HfVBr6 (P-31m), at 300 K; r2SCAN+U+rVV10; a-axis lattice thermal conductivity 0.61 W/(m·K); b-direction phonon thermal conductivity kph 0.61 W/(m·K); lattice part of the thermal conductivity along c 7.0 W/(m·K)
BaGeS₃ (P2₁/c); r2SCAN+rVV10; ρ_calc 3.84 g cm⁻³; energy relative to competing phases -5 meV per atom; cohesive energy Ec 4.45 eV atom⁻¹; vs lab value: BaGeS3 (orthorhombic): density = 3.83 g/cm³ (calculated from X-ray cell)
AuRhO2 (P63/mmc); r2SCAN; directionally averaged hole effective mass (harmonic mean) 4.188 m0
LaMnSi₂ (Cmcm); r2SCAN; D(EF) 0.38 per eV per atom
InV2O5 (Cmcm); r2SCAN+U; magnetic moment per atom 0.38 μB/atom
Ag₂Se₃Zr (P1); r2SCAN; stiffness matrix element C24 1.9 GPa; stiffness matrix element C25 0.0 GPa; stiffness matrix element C26 8.9 GPa; stiffness matrix element C34 2.2 GPa; stiffness matrix element C35 -1.4 GPa; stiffness matrix element C36 3.1 GPa
LaYTa2O8 (P2); HSE06+BSE (remark: doubtful); EB of the lowest-lying direct exciton 1.241 eV; lowest bright exciton energy 5.132 eV; strong optical absorption onset E_onset at 10 μm⁻¹ 5.033 eV; reflectance at 589 nm 12.92 %; 589 nm refractive index 2.122
C₈HCsN₄O₂ (P1̄); r2SCAN+rVV10 and r2SCAN; wavenumber of the most intense infrared band 3173 cm^-1; IR intensity of the most intense mode 3122 km/mol; summed IR intensity ΣI_IR 9803 km/mol; frequency of the highest polar LO mode 3205 cm^-1
Si(100) [Fd3̄m]/GaSb(100) [F4̄3m] interface; r2SCAN+rVV10; ideal work of separation 1.61 J/m2; closest atomic contact across the interface 2.38 angstrom; interface dipole potential step ΔV 0.53 eV
AgCu₃F₉ (P2₁/m); r2SCAN; volume dependence of the magnetic moment, ∂ln m/∂ln V -0.19; K 70.7 GPa
AsLa₄Pd₁₂ (Im3̄m); r2SCAN; Im ε_inter at ħω = 3 eV 16; Im ε_inter at ħω = 5 eV 9.8
Cl₆CsPbPd (C2); r2SCAN+rVV10; hole effective density of states (Nv) at 300 K 9.7e+20 cm^-3; separation of the two highest valence bands in the VBM spin channel 0.36 eV; absolute VBM↑–VBM↓ separation 0.33 eV
Mg₄O₇Zn₃ (R3m); PBEsol; atomic volume 9.5 Å^3/atom
GdCu5In (R-3m), (01-15) surface; r2SCAN; surface energy per unit area 1.43 J/m2
La2YSb3 (C2/m); r2SCAN+rVV10; n(Sb 5p) per atom summed over filled states 3.8; centre of gravity of the occupied Sb 5p states with respect to the Fermi energy -1.82 eV
Ba4Mn3HfO12 (R-3m), at 600 K; r2SCAN+U; median mean free path Λ of thermal energy carriers 17 nm; v_median of heat-carrying phonons 2.8 km s⁻¹; median heat-carrier lifetime 6.3 ps
F₈MoNa₂ (P1); r2SCAN shifted to the HSE06 gap; direct absorption onset at α = 1 μm⁻¹ 5.04 eV; calculated absorption onset relative to the band gap 0.61 eV; direct absorption onset at α = 10 μm⁻¹ 5.25 eV; direct contribution to the absorption coefficient at 589 nm 0.00 per μm; η_max of an ideal 0.5 μm thick solar cell (direct transitions only) 0.0 %
Ge₂PbSr₂ (Cmmm); r2SCAN; real part of the relative permittivity at 633 nm 1.3; absorptive part ε2 of the complex permittivity for 633 nm light 12
CdGeK₂Te₄ (I4̄2m); HSE06; calculated direct band gap 1.31 eV; calculated electronic band gap Eg with SOC included 0.98 eV; calculated SOC-corrected minimum direct gap 1.26 eV
Hf2FeN (R3m); TM; density of electronic states g(E) within roughly 0.2 eV on either side of the Fermi level 0.533 states/eV per atom; Fermi-surface average of vF 2.520 10⁵ m/s; spin polarization ratio near the Fermi energy 1.61 %; highest spin moment of any atom 1.773 Bohr magnetons
C₁₄H₁₂FNO₂ (Pc); r2SCAN+rVV10 shifted to the HSE06 gap; calculated absorption onset relative to the band gap 0.04 eV; direct absorption onset at α = 10 μm⁻¹ 3.66 eV; direct contribution to the absorption coefficient at 589 nm 0.00 per μm
MnSe₂Zn (I4̄2d); HSE06; calculated Eg 2.95 eV
KSb (P2₁/c), H at an interstitial site; r2SCAN+rVV10 with HSE06 band edges; ZPL energy for electron capture by the 0 charge state 0.65 eV; Franck–Condon shift for electron capture at charge 0 0.82 eV
Rb4InU3O12 (I4/mmm); r2SCAN+U; magnetic moment per atom 0.05 μB/atom
MoRh₆Ti (P4/mmm); r2SCAN; elastic shear modulus 164 GPa; elastic modulus 411 GPa; Poisson ratio (ν) 0.25; ρ_calc 11.3 g cm⁻³; K 275 GPa; Ranganathan–Ostoja-Starzewski anisotropy index 0.34
BaCl₄Sr (P4/mmm), (110) plane strained biaxially by +1.6%; HSE06; relative change in the (110) interplanar spacing -0.931 %
Ba₂GaPt (R3m), (112̄0) facet, thickness t = 6.7 Å; PBEsol; workfunction 2.60 eV
Cr₀.₇₅V₂.₂₅S₄ (C2/m), random substitutional alloy; r2SCAN; atomic volume 16.7 Å^3/atom
Fr2GdF6 (P-62m); r2SCAN; n(Gd 5d) per atom summed over filled states 0.9; centre of gravity of the occupied Gd 5d states with respect to the Fermi energy -2.03 eV; n(Gd 4f) per atom summed over filled states 7.0; centre of gravity of the occupied Gd 4f states with respect to the Fermi energy -0.67 eV; n(F 2p) per atom summed over filled states 5.6; centre of gravity of the occupied F 2p states with respect to the Fermi energy -1.24 eV
Pd₂Ta (Cmcm), (001) plane strained biaxially by +0.8%; r2SCAN (remark: doubtful); density of electronic states g(E) within roughly 0.2 eV on either side of the Fermi level 0.455 states/eV per atom; energy relative to the unstrained structure 2.768 meV per atom; avg. in-plane stress (+ = tension) 3.407 GPa
CaIn₂P₂(0001) [P6₃/mmc]/Al₂O₃(0001) [R3̄c] interface; r2SCAN+rVV10; ideal work of separation 0.814 J/m2; closest atomic contact across the interface 2.24 angstrom; interface dipole potential step ΔV -0.188 eV
AuTa₂ (Fmmm); vdW-DF3-opt1; density of electronic states g(E) within roughly 0.2 eV on either side of the Fermi level 0.624 states/eV per atom; Fermi-surface average of vF 5.076 10⁵ m/s